DFT results

Q: What does DFT-r2SCAN give for MgZnO2 [R-3m, no. 166]?
A: The conventional cell volume (hexagonal axes) is 114.1 Å³ and the number of formula units Z is 3.

Q: What does DFT (LDA) give for Cd3SSe2 [P-3m1, no. 164]?
A: The cell volume V (Z = 1) is 126.5 Å³.

Task: estimate the r2SCAN+rVV10 result for Al4Sb3As [Pmn2_1, no. 31].
Answer: unit cell volume 438.9 Å³ and number of atoms in the cell 16

Task: estimate the optB88-vdW result for MgBr2 [P-3m1, no. 164].
Answer: cell volume V 80.58 Å³, number of formula units Z 1 and volume per atom 26.86 Å³

Task: estimate the DFT-PBEsol result for Cs3LiGe4 [Pnma, no. 62].
Answer: unit cell volume (32 atoms) 1089 Å³

Task: estimate the rev-vdW-DF2 result for HfZrS4 [Cm].
Answer: cell volume V (24 atoms) 539.7 Å³

Task: estimate the CHGNet 0.3.0 (machine-learned potential) result for FeAsSiO [P4mm, no. 99] (remark: not the ground state; doubtful: it relaxed to a cell whose proportions differ from the given one's by over 8%).
Answer: cell volume 151.5 Å³ and number of formula units Z 2

Task: estimate the WC result for AgInS2 [P3m1, no. 156].
Answer: unit cell volume (Z = 1) 96.53 Å³ and volume per atom 24.13 Å³